[PET-OMAD-S (machine-learned potential)] CdIn2SnAs3P (Cm), Cm order with 50% unlike pairs: total energy with respect to the Cm configuration with 67% unlike-atom pairs = 9.333 meV per atom